Simulation summary

[DFT-r2SCAN] Y2TeSe2 [C2/m]: cell volume (Z = 4) = 623.0 Å³